wurtzite CdS (P63mc) by PBE => unit cell volume 104.0 Å³, number of formula units Z 2, volume per atom 25.99 Å³
BeCdHgTe3 (No. 156) by LDA => conventional cell volume 174.1 Å³, number of atoms in the cell 6, volume per atom 29.01 Å³
AlLi3S4Zn (No. 4) by r²SCANh => conventional cell volume 333.0 Å³, number of formula units Z 2
Bi2SrZn (No. 62) by r²SCAN+rVV10 => cell volume (16 atoms) 469.8 Å³